Calculated properties

Formula; Symmetry; Case; Functional; Result
Mg2GaAs; R-3m; -; r2SCAN; "formation energy relative to the convex hull 92 meV/atom; cohesive energy Ec 2.74 eV atom⁻¹; D(EF) 0.25 per eV per atom; bare electronic specific heat coefficient γ 2.40 mJ/(mol K²); crystallographic density Dx 3.72 g/cc"
cubic perovskite CsMgCl3; Pm-3m, #221; -; PBEsol; "lowest optical phonon frequency at Γ (imaginary shown as negative) 81.11 cm⁻¹; mean electronic dielectric constant ε∞ 3.097; average linear thermal expansion coefficient at room temperature 26.09 ×10⁻⁶ K⁻¹; mean Gruneisen parameter ⟨γ⟩ (300 K) 1.792; Cp (300 K) 123.95 J/(mol K); absolute entropy at 298.15 K 192.90 J/(mol K)"
AgMnTeO6; P-31c, #163; -; r2SCAN; "formation energy relative to the convex hull 6 meV/atom; cohesive energy Ec 3.98 eV atom⁻¹; D(EF) 0.29 per eV per atom; bare electronic specific heat coefficient γ 6.21 mJ/(mol K²); crystallographic density Dx 6.08 g/cc; energy of formation including the spin-orbit interaction -1.148 eV atom⁻¹"
BaPdAuGa2; P4/nmm, #129; -; r2SCAN; "formation energy relative to the convex hull 23 meV/atom; cohesive energy Ec 3.73 eV atom⁻¹; D(EF) 0.42 per eV per atom; bare electronic specific heat coefficient γ 4.95 mJ/(mol K²); crystallographic density Dx 8.74 g/cc; energy of formation including the spin-orbit interaction -0.691 eV atom⁻¹"
LiScMgPt; F-43m, #216; -; r2SCAN; "formation energy relative to the convex hull 21 meV/atom; cohesive energy Ec 3.97 eV atom⁻¹; D(EF) 0.95 per eV per atom; bare electronic specific heat coefficient γ 9.00 mJ/(mol K²); crystallographic density Dx 6.60 g/cc; energy of formation including the spin-orbit interaction -0.714 eV atom⁻¹"
TmScRh2Te2; P-4m2, #115; element: Te; PBEsol, harmonic; "upper bound over lower bound of the lowest phononic bandgap from DFT-PBEsol (taken as 1 without a gap) 1.09; harmonic ZPVE at the GGA-PBEsol level 27.6 meV/atom; vibrational contribution to the entropy at T = 298 K from DFT-PBEsol 213.0 J/(mol K); phonon band centre of the Te sublattice (DFT-PBEsol) 138 cm⁻¹; mean force constant of Te (PBEsol) 155 N/m; one-dimensional root mean square displacement of tellurium atoms at 0 K (PBEsol) 0.0328 angstrom"
Y3NiCu2Al3; P-62m, #189; -; PBEsol+DMFT; electronic specific heat coefficient 17.631 mJ/(mol K²)
La2NSeF; C2/m, #12; -; r2SCAN; "isochoric molar heat capacity at 50 K 34.5 J/(mol K); isochoric molar heat capacity at 100 K 69.5 J/(mol K); isochoric molar heat capacity at 200 K 101.0 J/(mol K); isochoric molar heat capacity at 298 K 112.0 J/(mol K); isochoric molar heat capacity at 600 K 121.0 J/(mol K); isochoric molar heat capacity at 1000 K 123.5 J/(mol K)"